DFT results

CoSn2 in I4/mcm, -1.2% uniaxial strain along [100] by PBEsol+DMFT => electronic specific-heat coefficient γ 4.698 mJ/(mol K²)
NiGa2Se4 in No. 121 by PBEsol+DMFT => electronic specific-heat coefficient γ 24.521 mJ/(mol K²)
K2VO2(PO4) in No. 14 by r²SCAN => constant-volume heat capacity at 50 K 49 J/(mol K), constant-volume heat capacity at 100 K 96 J/(mol K), constant-volume heat capacity at 200 K 149 J/(mol K), constant-volume heat capacity at 298 K 179 J/(mol K), constant-volume heat capacity at 600 K 222 J/(mol K), constant-volume heat capacity at 1000 K 238 J/(mol K)
Tl2UPuS4 in P2/m by r2SCAN+rVV10 => ΔE_hull 32 meV/atom, cohesive energy 4.77 eV/atom, density of states at the Fermi level 0.32 per eV per atom, bare Sommerfeld coefficient 6.16 mJ/(mol K²), D_calc 7.85 g/cc, formation enthalpy with spin-orbit coupling -1.370 eV/atom